Simulation summary

At the r²SCAN level, Ti2CaBaO6 (R3m) shows a net magnetic moment of 0.00 μB/formula unit.
According to r²SCAN+U, Mn2Co2MgO8 (Imm2) has a net magnetic moment of 0.00 μB/formula unit.
According to r²SCAN, Mn4SeS3 (P3m1) has a net magnetic moment of 0.00 μB/formula unit.
According to r²SCAN, Rb2Hg3Te4 (Ibam) has a net magnetic moment of 0.00 μB/formula unit.
At the r²SCAN level, Cs2TlGaTe4 (C2/c) shows a net magnetic moment of 0.00 μB/formula unit.
According to r²SCAN+U, NiFe2TcO6 (Pc) has a net magnetic moment of 5.0 μB/formula unit.
According to r²SCAN, La3O4I (P4/mmm) has a net magnetic moment of 0.00 μB/formula unit.
According to r²SCAN, FeSeO4 (Cmcm) (remark: not the ground state) has a net magnetic moment of 4.00 μB/formula unit.